Computed values

hexagonal NbAu2(11-20)/cubic BeTe(110) Schottky contact; r2SCAN+rVV10 with HSE06 band edges (remark: this method failed a lab check: a barrier's change between two metals on one substrate); electron barrier: 1.35 eV; hole barrier: 1.03 eV
hexagonal BN(0001)/orthorhombic Ca2Si(100) junction; r2SCAN+rVV10 with HSE06 band edges; valence offset (film less substrate): -4.88 eV; conduction offset (film less substrate): -0.04 eV
In2Ni2Sc (space group P4/nmm); r2SCAN meta-GGA; states at the Fermi level: 0.56 per eV per atom
PtRu2V (space group P4/mmm); r2SCAN meta-GGA; elastic constant (C11): 478 GPa; elastic constant (C12): 191 GPa; elastic constant (C13): 228 GPa; elastic constant (C33): 446 GPa; elastic constant (C44): 240 GPa; elastic constant (C66): 211 GPa
VTi2Mg (space group P4/mmm); r2SCAN meta-GGA; magnon bandwidth: 367 meV
ZnAuCa2 (space group P21/m); r2SCAN meta-GGA; formation energy: -0.56 eV per atom
high-temperature cubic SnNi3; r2SCAN meta-GGA; formation energy: -0.08 eV per atom; vs observed: SnNi3 (P63/mmc): formation enthalpy = -97.3 kJ/mol (298 K)
MgCd2S3 (space group Immm); B1WC; calculated band gap: 1.59 eV
MgGeP2 (space group I-42d); r2SCAN meta-GGA; mean Bader basin volume (Mg): 6.8 Å³; mean Bader basin volume (Ge): 16.8 Å³; mean Bader basin volume (P): 32.3 Å³
Cd2RbCs3Br8 (space group P-3m1); r2SCAN+rVV10; electron effective mass: 0.41 electron masses
Mn2AuSe4 (space group C2/m); r2SCAN + SOC; magnetic anisotropy constant: 0.90 MJ/m³; magnetic anisotropy energy: 0.48 meV per magnetic atom; magnetic anisotropy field: 4.7 T; magnetic hardness parameter: 2.21; bound on the energy product: 46 kJ/m³; spin magnetisation: 0.48 T
Al3PAs2 (space group I-4m2); SG4; formation energy: -0.40 eV per atom